Simulation summary

Ti₆BBi₂ (P-62m) was studied in r²SCAN, where its states at the Fermi level per eV per atom of its element (Ti 3d) equals 0.44, its states at the Fermi level per eV per atom of its element (B 2p) equals 0.049, its states at the Fermi level per eV per atom of its element (Bi 6s) equals 0.003 and its states at the Fermi level per eV per atom of its element (Bi 6p) equals 0.096. Within r²SCAN, ZrAuAl (P6₃mc) is found to have an elastic constant (C11) of 238 GPa, an elastic constant (C12) of 98.4 GPa, an elastic constant (C13) of 75.5 GPa, an elastic constant (C33) of 175 GPa and an elastic constant (C44) of 83.0 GPa. In₂Bi₂Se₅ (P-3m1) was studied in r2SCAN+D3(BJ), where its lattice constant a equals 4.163 Å, its lattice constant c equals 16.22 Å, its density equals 7.112 g/cm³, its mean distance to the nearest neighbour equals 2.875 Å, its shortest distance from Bi to its first shell of neighbours equals 2.846 Å and its longest distance from Bi to its first shell of neighbours equals 3.109 Å. Sr2Cu3Au (Fmmm) was studied in r²SCAN, where its electrons per atom (filled shells, Cu 3d) equals 9.9, its band centre from the Fermi level (filled shells, Cu 3d) equals -2.84 eV, its electrons per atom (filled shells, Au 5d) equals 9.8 and its band centre from the Fermi level (filled shells, Au 5d) equals -4.97 eV. Within r2SCAN with HSE06 band edges, a substitutional Al impurity at the Ge site (Al_Ge) in Ag₂GeS₃ (Cmc2₁) (in the growth regime where the defect forms most readily) is found to have a formation energy with Fermi level in mid gap of 0.36 eV. Within DD-RSH-CAM, Ag substituting for Sr (6-fold site) in Sr3SiO5 (P4/ncc) (1 in 12) is found to have a calculated widest gap near the Fermi level of 3.260 eV, a calculated gap between filled and empty levels of 3.223 eV, a net spin moment of the cell of 1 μB and a largest spin moment on one atom of 0.440 μB. Within GGA-PBEsol, Rb2HfCl6 (R-3) is found to have a volume of 28.6 Å³ per atom. Within r²SCAN, a disordered solid solution of Al₀.₆₃₃Ru₀.₃₆₇As (F-43m) is found to have a volume of 22.0 Å³ per atom. Within HSE06, Rb₂AuI (Cmcm) is found to have a calculated band gap of 0.96 eV. Within r²SCAN, Sr2Ag2Au4Al (I4/mmm) is found to have an interband ε2 (3 eV) of 4.1 and an interband ε2 (5 eV) of 4.1. Zn vacancy in Ca5ZnO6 (C2/m) was studied in r2SCAN with HSE06 band edges, where its unpaired electrons (charge -1) equals 1 and its unpaired electrons (charge -2) equals 0.00. PuGa (Pm-3m) was studied in v2-sregTM, where its magnetic moment equals 2.70 μB per atom. Within r2SCAN+U, spherocobaltite (CoCO₃) is found to have a Neel temperature of 19 K, a mean field temperature of 24 K, a Curie Weiss temperature of -26 K, a magnon bandwidth of 4.3 meV and a fastest magnon speed of 1.6 km/s. Experiment gives it a Néel temperature of 18 K and a Curie-Weiss temperature of -52 K. Th₂RuB₁₀ (Pbam) was studied in r²SCAN, where its interband ε2 (0.5 eV) equals 40, its interband ε2 (0.75 eV) equals 24, its interband ε2 (1 eV) equals 20, its interband ε2 (1.25 eV) equals 17, its interband ε2 (1.5 eV) equals 13 and its interband ε2 (2 eV) equals 11. A substitutional C impurity at the N site (C_N) (site 1 of 4) in GeSiN₂O (Pc) (1 of 16 replaced) was studied in HSE06, where its calculated widest gap near the Fermi level equals 2.693 eV, its calculated gap between filled and empty levels equals 2.693 eV, its net spin moment of the cell equals 1 μB and its largest spin moment on one atom equals 0.483 μB. Within HSE06, RbAgI₂ (I-4m2) is found to have a calculated widest gap near the Fermi level of 3.264 eV and a calculated gap between filled and empty levels of 3.264 eV. Within r²SCAN, La₂ScAl₂ (P4/mbm) is found to have a plasma frequency of 2.52 eV, a rms Fermi velocity of 2.51 ×10⁵ m/s, a resistivity times mean free path of 21.0 ×10⁻¹⁶ Ω m², a lowest plasma frequency of 2.39 eV, a highest plasma frequency of 2.76 eV and a resistivity times mean free path along best axis of 17.7 ×10⁻¹⁶ Ω m². Within r²SCAN, CrN (Immm) is found to have an energy above hull of 0.0 meV/atom, a cohesive energy of 5.00 eV/atom and a density of 6.17 g/cm³. In experiments on CrN (fcc, Fm-3m), the density is 6.14 g/cm³. In experiments on CrN (rock-salt, Fm-3m), the cohesive energy is 5.15 eV per atom. Within r²SCAN, Aurivillius-phase SrBi2Ta2O9 (Cmc21) (at 300 K) is found to have a cubic forces at classical thermal displacements percent of harmonic of 15, a four phonon percent of heat carrying phonons scattering of 14 and a tunnelling percent of conductivity of 43. RhTe2 on GaN(000-1) was studied in r²SCAN, where its interface energy equals 1.74 J/m². Ac₂SiCl₂ (P-3m1) was studied in rev-vdW-DF2, where its lowest optical phonon at the zone centre (negative if imaginary) equals 64.91 cm⁻¹. Within r²SCAN, monoclinic Cu₂GeS₃ (remark: signs depend on the cell's orientation) is found to have a piezoelectric strain coefficient (d31) of 0.3 pC/N, a piezoelectric strain coefficient (d32) of -0.8 pC/N, a piezoelectric strain coefficient (d33) of 1.8 pC/N and a piezoelectric strain coefficient (d35) of -1.2 pC/N. BaAgF₄ (C2/c) was studied in HSE06, where its sizes of the largest moments within atomic spheres (Ag) equals 0.59 μB and its sizes of the largest moments within atomic spheres (F) equals 0.11 μB. ordered CaSe₀.₇₅S₀.₂₅ (P2/c) was studied in r2SCAN+rVV10, where its bulk modulus equals 56 GPa.